Computed values

formula	space group	functional	result
intermetallic CaScRh$_{2}$	Fm$\bar{3}$m	PBE	unit cell volume (Z = 4) 290.6 Å³
C3S2Cl4	Pc	r²SCAN+D4	unit cell volume 408.6 Å³; number of formula units Z 2; volume per atom 22.70 Å³
strontium cobalt neptunium oxide (Sr$_{2}$CoNpO$_{6}$)	P2$_{1}$/c	r²SCAN+U	unit cell volume 272.0 Å³; number of atoms in the cell 20; volume per atom 13.60 Å³
ZrTiFeNiSb$_{2}$	R3m	r²SCAN+rVV10	unit cell volume (hexagonal axes, 18 atoms) 320.9 Å³